Computed values

r2SCAN+SOC predicts that conduction electrons in AuSiAs (C2, #5) (remark: The undoped crystal's own electrons and holes change the coefficient by 10 μV/K or more up to 10¹⁸ per cm³ at 600 K and up to 10¹⁹ at 900 K, and the second set's often at heavier doping and lower temperature too. Those values hang on the gap, and on giving electrons and holes the same relaxation time. r2SCAN usually makes a gap too narrow. HSE06 gives these bands a gap of 0.78 eV) has a peak thermoelectric power factor per relaxation time at room temperature of 21 ×10¹⁰ W/(m K² s), a peak thermoelectric power factor per relaxation time at 600 K of 54 ×10¹⁰ W/(m K² s) and a peak thermoelectric power factor per relaxation time at 900 K of 89 ×10¹⁰ W/(m K² s).

r2SCAN+SOC predicts that holes in Sr2ZnP2 (Cmc21) has a peak thermoelectric power factor per relaxation time at room temperature of 5.2 ×10¹⁰ W/(m K² s), a peak thermoelectric power factor per relaxation time at 600 K of 17 ×10¹⁰ W/(m K² s) and a peak thermoelectric power factor per relaxation time at 900 K of 29 ×10¹⁰ W/(m K² s).

r2SCAN+SOC gives holes in Rb3Au3Sb2 (R-3m) (remark: The undoped crystal's own electrons and holes change the coefficient by 10 μV/K or more up to 10¹⁸ per cm³ at 900 K, and the second set's often at heavier doping and lower temperature too. Those values hang on the gap, and on giving electrons and holes the same relaxation time. r2SCAN usually makes a gap too narrow. HSE06 gives these bands a gap of 1.46 eV) a peak thermoelectric power factor per relaxation time at room temperature of 23 ×10¹⁰ W/(m K² s), a peak thermoelectric power factor per relaxation time at 600 K of 37 ×10¹⁰ W/(m K² s) and a peak thermoelectric power factor per relaxation time at 900 K of 47 ×10¹⁰ W/(m K² s).

r2SCAN+SOC predicts that p-type carriers in BaSrSe2O8 (R-3, #148) (remark: The holes are so heavy that they may hop rather than move in bands, which the calculation assumes) has a peak thermoelectric power factor per relaxation time at room temperature of 14 ×10¹⁰ W/(m K² s), a peak thermoelectric power factor per relaxation time at 600 K of 17 ×10¹⁰ W/(m K² s) and a peak thermoelectric power factor per relaxation time at 900 K of 16 ×10¹⁰ W/(m K² s).

HSE06+SOC predicts that conduction electrons in UZnBa2O6 (Fm-3m, #225) (remark: The electrons are so heavy that they may hop rather than move in bands, which the calculation assumes) has a peak thermoelectric power factor per relaxation time at room temperature of 0.33 ×10¹⁰ W/(m K² s), a peak thermoelectric power factor per relaxation time at 600 K of 0.17 ×10¹⁰ W/(m K² s) and a peak thermoelectric power factor per relaxation time at 900 K of 0.12 ×10¹⁰ W/(m K² s).

HSE06+SOC gives conduction electrons in Cu3TlSe2 (C2/m, #12) a peak thermoelectric power factor per relaxation time at room temperature of 10 ×10¹⁰ W/(m K² s), a peak thermoelectric power factor per relaxation time at 600 K of 31 ×10¹⁰ W/(m K² s) and a peak thermoelectric power factor per relaxation time at 900 K of 51 ×10¹⁰ W/(m K² s).

HSE06+SOC predicts that holes in LiTaO2 (P63/mmc) has a peak thermoelectric power factor per relaxation time at room temperature of 3.8 ×10¹⁰ W/(m K² s), a peak thermoelectric power factor per relaxation time at 600 K of 13 ×10¹⁰ W/(m K² s) and a peak thermoelectric power factor per relaxation time at 900 K of 29 ×10¹⁰ W/(m K² s).

r2SCAN+SOC predicts that conduction electrons in AuCu3S2 (P1, #1) (remark: The undoped crystal's own electrons and holes change the coefficient by 10 μV/K or more up to 10¹⁸ per cm³ at 600 K and up to 10¹⁹ at 900 K, and the second set's often at heavier doping and lower temperature too. Those values hang on the gap, and on giving electrons and holes the same relaxation time. r2SCAN usually makes a gap too narrow. HSE06 gives these bands a gap of 1.12 eV) has a maximum S²σ/τ at room temperature for abs(S) ≥ 100 μV/K of 6.8 ×10¹⁰ W/(m K² s).

r2SCAN+SOC gives p-type carriers in Pt2BaP3 (P21/c, #14) (remark: The undoped crystal's own electrons and holes change the coefficient by 10 μV/K or more up to 10¹⁸ per cm³ at 300 K, up to 10²⁰ at 600 K and up to 10²⁰ at 900 K, and the second set's often at heavier doping and lower temperature too. Those values hang on the gap, and on giving electrons and holes the same relaxation time. r2SCAN usually makes a gap too narrow. HSE06 gives these bands a gap of 0.46 eV) a peak thermoelectric power factor per relaxation time at room temperature of 10 ×10¹⁰ W/(m K² s), a peak thermoelectric power factor per relaxation time at 600 K of 24 ×10¹⁰ W/(m K² s) and a peak thermoelectric power factor per relaxation time at 900 K of 29 ×10¹⁰ W/(m K² s).

r2SCAN+SOC gives electrons in Sr6HfO8 (Fm-3m) a maximum S²σ/τ at room temperature for abs(S) ≥ 100 μV/K of 2.9 ×10¹⁰ W/(m K² s) and a maximum S²σ/τ at 600 K for abs(S) ≥ 100 μV/K of 24 ×10¹⁰ W/(m K² s).

r2SCAN+SOC predicts that conduction electrons in B2S2O9 (C2, #5) has a peak thermoelectric power factor per relaxation time at room temperature of 3.3 ×10¹⁰ W/(m K² s), a peak thermoelectric power factor per relaxation time at 600 K of 8.9 ×10¹⁰ W/(m K² s) and a peak thermoelectric power factor per relaxation time at 900 K of 15 ×10¹⁰ W/(m K² s).

HSE06+SOC gives conduction electrons in calcium nitride fluoride (Ca2NF) (Fd-3m, #227) a maximum S²σ/τ at 900 K for abs(S) ≥ 100 μV/K of 14 ×10¹⁰ W/(m K² s).

HSE06+SOC predicts that holes in Ba2CaSnTe4 (P2/m) has a peak thermoelectric power factor per relaxation time at room temperature of 19 ×10¹⁰ W/(m K² s), a peak thermoelectric power factor per relaxation time at 600 K of 27 ×10¹⁰ W/(m K² s) and a peak thermoelectric power factor per relaxation time at 900 K of 29 ×10¹⁰ W/(m K² s).

r2SCAN+SOC gives holes in Au3NbTe4 (P-43m) (remark: The undoped crystal's own electrons and holes change the coefficient by 10 μV/K or more up to 10¹⁸ per cm³ at 900 K, and the second set's often at heavier doping and lower temperature too. Those values hang on the gap, and on giving electrons and holes the same relaxation time. r2SCAN usually makes a gap too narrow. HSE06 gives these bands a gap of 1.46 eV) a peak thermoelectric power factor per relaxation time at room temperature of 11 ×10¹⁰ W/(m K² s), a peak thermoelectric power factor per relaxation time at 600 K of 32 ×10¹⁰ W/(m K² s) and a peak thermoelectric power factor per relaxation time at 900 K of 53 ×10¹⁰ W/(m K² s).

r2SCAN+SOC predicts that electrons in Ba4Zr3TiO12 (P4/mmm) has a peak thermoelectric power factor per relaxation time at room temperature of 3.5 ×10¹⁰ W/(m K² s), a peak thermoelectric power factor per relaxation time at 600 K of 6.7 ×10¹⁰ W/(m K² s) and a peak thermoelectric power factor per relaxation time at 900 K of 9.5 ×10¹⁰ W/(m K² s).

r2SCAN+SOC gives p-type carriers in BiAgY4S8 (R3m, #160) a peak thermoelectric power factor per relaxation time at room temperature of 9.9 ×10¹⁰ W/(m K² s), a peak thermoelectric power factor per relaxation time at 600 K of 19 ×10¹⁰ W/(m K² s) and a peak thermoelectric power factor per relaxation time at 900 K of 23 ×10¹⁰ W/(m K² s).